* TaV3C4 in Pm-3m: HSE06 lowest optical phonon at the zone centre (negative if imaginary) 205.4 cm⁻¹
* AgLaZnIn2 in I-4m2: PET-MAD-S 1.6 (machine-learned potential) lowest optical phonon at the zone centre (negative if imaginary) 28.74 cm⁻¹
* CuAu-I ordered InGaAs2 in P-4m2, +3% uniaxial strain along [001]: PBEsol lowest optical phonon at the zone centre (negative if imaginary) 59.23 cm⁻¹, mean lattice thermal conductivity at 300 K 17.31 W/(m K), lattice thermal conductivity across the c axis at 300 K 17.45 W/(m K), lattice thermal conductivity along the c axis at 300 K 17.03 W/(m K), mean lattice thermal conductivity at 300 K with a single isotope of each element 17.39 W/(m K) [experiment: unstrained In0.5Ga0.5As (alloy, F-43m): thermal conductivity = 5 W/(m K) (polycrystal, lattice part, minimum of the alloy series)]
* La2ZrTiGe2 in Immm: PET-OMat-S (machine-learned potential) lowest optical phonon at the zone centre (negative if imaginary) 69.86 cm⁻¹
* SnPtO4 in I41md: r2SCAN lowest optical phonon at the zone centre (negative if imaginary) 49.63 cm⁻¹
* L12 VRh3: MACE-MPA-0 (machine-learned potential) lowest optical phonon at the zone centre (negative if imaginary) 127.9 cm⁻¹
* Fe2AlGe in Fm-3m: PBEsol lowest optical phonon at the zone centre (negative if imaginary) 224.8 cm⁻¹
* CuCNTe in R3m: r2SCAN lowest optical phonon at the zone centre (negative if imaginary) 117.3 cm⁻¹
* B5N2As3 in R3m, at 3 GPa: PET-OMat-S (machine-learned potential) lowest optical phonon at the zone centre (negative if imaginary) 93.06 cm⁻¹
* Ca2CdNSb in P4/mmm: r2SCAN lowest optical phonon at the zone centre (negative if imaginary) 38.05 cm⁻¹
* YZn2Ga2 in I4/mmm, at 4.5 GPa: PBEsol lowest optical phonon at the zone centre (negative if imaginary) 84.56 cm⁻¹
* AlW4 in I4/m: EAM (force field) lowest optical phonon at the zone centre (negative if imaginary) 118.2 cm⁻¹
* Sn4SSe2Te in R3m: PET-MAD-S 1.6 (machine-learned potential) lowest optical phonon at the zone centre (negative if imaginary) 34.68 cm⁻¹
* MgLaCu2Al in I-4m2: r2SCAN lowest optical phonon at the zone centre (negative if imaginary) 103.3 cm⁻¹
* tolovkite (IrSbS) in P213: PBEsol lowest optical phonon at the zone centre (negative if imaginary) 105.6 cm⁻¹, mean lattice thermal conductivity at 300 K 25.57 W/(m K), mean lattice thermal conductivity at 300 K with a single isotope of each element 26.01 W/(m K)
* CsNa2Sb in Fm-3m: AM05 lowest optical phonon at the zone centre (negative if imaginary) 59.41 cm⁻¹
* NiAg7 in Fm-3m: PET-OMat-S (machine-learned potential) lowest optical phonon at the zone centre (negative if imaginary) 50.06 cm⁻¹
* Mn2NiPt9 in P-3m1: PET-OMat-S (machine-learned potential) lowest optical phonon at the zone centre (negative if imaginary) 64.78 cm⁻¹
* RbIrS2 in R3m, on the lattice of CsIrS2: r2SCAN lowest optical phonon at the zone centre (negative if imaginary) 64.30 cm⁻¹
* Ti2MnFeIr2Al2 in P-4m2: r2SCAN+rVV10 (remark: doubtful) lowest optical phonon at the zone centre (negative if imaginary) 116.6 cm⁻¹
* ε-tetramanganese nitride, at 12 GPa: HSE06 lowest optical phonon at the zone centre (negative if imaginary) 214.4 cm⁻¹
* Sn3WS2Se3 in P3m1: r2SCAN+rVV10 lowest optical phonon at the zone centre (negative if imaginary) 17.38 cm⁻¹
* RuCu2Ti in F-43m: HSE06 lowest optical phonon at the zone centre (negative if imaginary) 163.5 cm⁻¹
* K2TeBr4I2 in C2/m: PBEsol lowest optical phonon at the zone centre (negative if imaginary) 24.61 cm⁻¹
* Pt2Au3 in R-3m: r2SCAN lowest optical phonon at the zone centre (negative if imaginary) 29.79 cm⁻¹
* Ti2NbC in C2/m: PBEsol lowest optical phonon at the zone centre (negative if imaginary) 62.66 cm⁻¹, electron-phonon coupling constant λ 0.548, electrons' mean free path at 300 K 3.432 nm
* SrGaSiH in P3m1: r2SCAN lowest optical phonon at the zone centre (negative if imaginary) 127.4 cm⁻¹
* Y2PtAl3 in R-3m: PBEsol lowest optical phonon at the zone centre (negative if imaginary) 94.48 cm⁻¹, resistivity from phonons at 300 K (in the basal plane) 26.90 μΩ cm, resistivity from phonons at 300 K (along c) 19.12 μΩ cm, electron-phonon coupling constant λ 0.314, electrons' mean free path at 300 K 6.747 nm
* CsCl-type potassium hydride in Pm-3m, +1.2% biaxial strain in the (001) plane: optPBE-vdW lowest optical phonon at the zone centre (negative if imaginary) 380.3 cm⁻¹
* NbMn4Pb in F-43m: r2SCAN lowest optical phonon at the zone centre (negative if imaginary) -57.25 cm⁻¹
* L12 ScIr3 in Pm-3m: HSE06 lowest optical phonon at the zone centre (negative if imaginary) 126.0 cm⁻¹
* CoNiP in P4/nmm: HSE06 lowest optical phonon at the zone centre (negative if imaginary) 89.96 cm⁻¹